Computed values

1. RbCmPo2 [R-3m, rhombohedral]: r2SCAN+rVV10 me* (∥ ab) 0.53 m₀, effective mass of electrons along the crystallographic c axis 1.5 m₀
2. Rb2KDyF6 [P21/c]: r²SCAN me* (7° from c*) 0.53 m₀, electron effective mass perpendicular to that direction 0.54 m₀
3. Rb2SiTe2S [P-1]: r2SCAN+rVV10 electron effective mass along a direction 19° from [10−1] 0.70 m₀, electron m* at 23° relative to the a axis 1.3 m₀, electron effective mass along a direction 26° from [1−1−1] 1.6 m₀
4. LiSeH·H2O [C2/m]: r2SCAN+rVV10 me* (6° from c*) 0.29 m₀, electron effective mass along [010] 0.49 m₀, electron m* at 6° relative to the a axis 0.56 m₀
5. LaBi2O4F [P4/mmm, tetragonal]: r²SCAN me* (∥ ab) 0.27 m₀, effective mass of electrons along the crystallographic c axis 0.48 m₀
6. K3SbSe4 [R3c, rhombohedral]: r2SCAN+rVV10 me* (∥ ab) 0.78 m₀, effective mass of electrons along the crystallographic c axis 0.75 m₀
7. Cu5MnBr12 [C2/m]: r2SCAN+U+rVV10 electron effective mass along [010] 1.1 m₀, electron effective mass me* at 4° from c 6.5 m₀
8. C17H17O5P [P21, monoclinic]: r2SCAN+rVV10 electron effective mass me* at 5° from c 22 m₀
9. Au2In2SeS3 [C2, monoclinic]: r2SCAN+rVV10 me* (21° from c*) 0.14 m₀, electron effective mass along [010] 0.28 m₀, effective mass of electrons in the [10−1] direction 0.45 m₀
10. InCr3S5 [C2/m, monoclinic]: r²SCAN electron effective mass along [010] 1.3 m₀, electron m* at 4° relative to the a axis 4.4 m₀, me* (4° from c*) 27 m₀
11. SrSn(AsO4)2 [P-3, trigonal]: r²SCAN me* (∥ ab) 0.45 m₀, effective mass of electrons along the crystallographic c axis 0.46 m₀
12. LiBaAs [P-6m2, hexagonal]: r2SCAN+rVV10 me* (∥ ab) 0.56 m₀, effective mass of electrons along the crystallographic c axis 0.098 m₀
13. Cs3KTh2S6 [C2/m, monoclinic]: r2SCAN+rVV10 electron effective mass along [010] 0.48 m₀, effective mass of electrons along the crystallographic c axis 0.61 m₀, effective electron mass along a* 4.7 m₀
14. La2ScRhO6 [P21/c, monoclinic]: r²SCAN me* (2° from c*) 0.75 m₀, electron effective mass perpendicular to that direction 1.6 m₀
15. LiBO2 [P21/c, monoclinic]: r²SCAN electron effective mass me* at 4° from c 0.43 m₀, electron effective mass along [010] 0.68 m₀, electron effective mass at 4° from the normal to the bc plane 1.1 m₀
16. K2CuF5 [P4/mmm, tetragonal]: r²SCAN effective mass of electrons along the crystallographic c axis 0.97 m₀
17. Pb5(PO4)3I [P63/m, hexagonal]: r²SCAN me* (∥ ab) 0.63 m₀, effective mass of electrons along the crystallographic c axis 0.46 m₀
18. NaAuThSe3 [Cmcm]: r2SCAN+rVV10 me*[100] 0.23 m₀, electron effective mass along [010] 0.26 m₀, effective mass of electrons along the crystallographic c axis 0.34 m₀